r2SCAN run on ScPtSi3 (#65) finished: average Sc Bader charge = 1.62 e, average Pt Bader charge = -2.71 e, average Si Bader charge = 0.36 e
r2SCAN run on Zr7Ag (Fm-3m) finished: average Zr Bader charge = 0.20 e, average Ag Bader charge = -1.33 e
r2SCAN run on FePd2 (#71) finished: average Fe Bader charge = 0.76 e, average Pd Bader charge = -0.38 e
r2SCAN+rVV10 run on C15H13ClN4O4 (#2) finished: average C Bader charge = 0.29 e, average H Bader charge = 0.14 e, average O Bader charge = -1.05 e, average N Bader charge = -1.31 e, average Cl Bader charge = 3.29 e